First-principles data

AMSET without the carriers' screening of phonons (r2SCAN's bands fitted to HSE06's, with spin-orbit coupling) predicts that Ga2SnTe in #122 has a Seebeck coefficient with 10¹⁹ electrons per cm³ at 600 K by AMSET of -151 μV/K, a rate at which polar phonons scatter electrons in the pure crystal at 600 K of 8.2 per ps, a share of polar phonons in the pure crystal's scattering of electrons at 600 K of 82 % and a conductivity with 10¹⁹ electrons per cm³ at 600 K by AMSET of 1139 S/cm.